First-principles data

r²SCAN predicts that Fe2MnGa in F-43m has a ΔH_f of -0.1 eV per atom.

HSE predicts that VP2O6 in C2/c, monoclinic has a calculated bandgap energy of 4.2 eV.

r²SCAN predicts that Tb2Rh5P2 in P4/mmm (remark: 4f moments left out) has a net magnetic moment μ of 0.0 μ_B/atom.

r²SCAN gives Ni2CoFeB2 in Fmm2, orthorhombic a cell volume per atom of 9 Å3/atom.